Computed values

compound  symmetry  functional  AFQMC correction to the cohesive energy [eV atom⁻¹]
Li2MgBr4  Cmmm  AFQMC on cohesion (against r²SCAN)  0.11
gamma-magnesium dihydride  -  AFQMC on cohesion (against r²SCAN)  -0.01
CuNaK2H6  I4/mmm  AFQMC on cohesion (against r²SCAN)  -0.07